formula  symmetry  case  functional  remark  result
Ga7PAs6  R3m  neutral Ga vacancy (site 7 of 7), 42-atom cell, from the pure elements  r²SCAN+rVV10+SOC  doubtful: it includes the strain energy of another functional's geometry  energy of formation 3.7 eV
AuInSe$_{2}$  C2  -  r²SCAN+rVV10  -  electron DOS effective mass 0.63 m_0; effective DOS N$_{c}$ (T = 300 K) 1.3e+19 cm⁻³; energy distance from the lowest conduction band to the next 0.91 eV; hole effective mass m$_{h}$* 1.5 m_0; hole density-of-states effective mass 2.0 m_0; valence band effective density of states N$_{v}$ at 300 K 7e+19 cm⁻³
(112) Al$_{2}$AsP surface  P$\bar{4}$m2  Al$_{2}$AsP-terminated, with Al$_{2}$AsP beneath  r2SCAN meta-GGA  -  surface relaxation Δz of the outer Al atoms (relative to the slab center, outward positive) -0.45 angstrom; surface relaxation Δz of the outer As atoms (relative to the slab center, outward positive) 0.25 angstrom; surface relaxation Δz of the outer P atoms (relative to the slab center, outward positive) 0.12 angstrom
W$_{7}$MoSe$_{16}$  P$\bar{6}$m2  -  HSE06, on the structure from r²SCAN+rVV10, of the electrons alone, at long wavelengths  -  HSE06 birefringence 1.290; HSE06 refractive index 3.390
TiNbGeC  P$\bar{6}$m2  -  r2SCAN meta-GGA  -  Fermi-level DOS projected onto Ti 3d orbitals (per eV per Ti atom) 0.90; Fermi-level DOS projected onto Nb 4d orbitals (per eV per Nb atom) 1.09; Fermi-level DOS projected onto Ge 4s orbitals (per eV per Ge atom) 0.037; Fermi-level DOS projected onto Ge 4p orbitals (per eV per Ge atom) 0.30; Fermi-level DOS projected onto C 2p orbitals (per eV per C atom) 0.084
Rb$_{2}$PbMgBr$_{6}$  P2$_{1}$/c  -  r²SCAN+rVV10  -  mean atomic volume 33 Å3/atom
La$_{2}$Zn$_{7}$In  P$\bar{4}$m2  -  r2SCAN meta-GGA  -  V$_{zz}$(La) 6.63 ×10²¹ V/m²; asymmetry parameter η of the La EFG tensor 0.21; La NQCC (absolute value) 33.0 MHz; frequency of the uppermost La NQR line 7.05 MHz; V$_{zz}$(In) -9.17 ×10²¹ V/m²; asymmetry parameter η of the In EFG tensor 0.00
Na$_{5}$(CN$_{2}$)$_{3}$  Im$\bar{3}$m  -  r2SCAN meta-GGA  -  modulus of rigidity 23.7 GPa; tensile modulus 61.2 GPa; lateral contraction ratio ν 0.29; crystallographic density D$_{x}$ 2.12 g/cm³; inverse volume compressibility 49.2 GPa; A$_{U}$ 0.48
Zn$_{2}$CuGaSe$_{4}$  Fmm2  -  DFT (PBEsol)  -  optical transition energy (median) 4.394 eV
Na$_{4}$NiF$_{6}$  R$\bar{3}$c  -  r²SCAN+U  -  conduction-band effective mass parallel to the ab plane 26 m_0; electron m* (∥ c) 18 m_0
K$_{2}$Si$_{2}$O$_{5}$  Cc  -  r2SCAN meta-GGA  -  C$_{11}$ 50.5 GPa; C$_{12}$ 25.8 GPa; C$_{13}$ 17.2 GPa; C$_{22}$ 101 GPa; C$_{23}$ 26.7 GPa; C$_{33}$ 108 GPa
a-Si$_{0.68}$Al$_{0.32}$O$_{0.439}$N$_{0.934}$  -  -  r²SCAN with HSE06's shift  a learned potential made the glass  theoretical Tauc optical gap 4.734 eV; index of refraction at 633 nm 1.895